When tetragonal Cd2TiO4 in #95 is calculated with PBEsol, the conventional cell volume is 360.9 Å³ and the number of atoms in the cell is 28.